Calculated properties

crystal & symmetry & method & unit-cell volume (Z = 1) [Å³] & volume per atom [Å³] \\
\hline
ScCo2NiC & P4/mmm & HSE06 hybrid DFT & 54.34 & 10.87 \\